| Compound | Space group | Method | Result |
|---|---|---|---|
| V8N | P42/mnm | PET-OMat-S (machine-learned potential) | unit cell volume (18 atoms) 226.7 Å³; volume per atom 12.59 Å³ |
| SrTiIrAl | F-43m | B1WC | conventional cell volume 281.7 Å³; number of atoms in the cell 16 |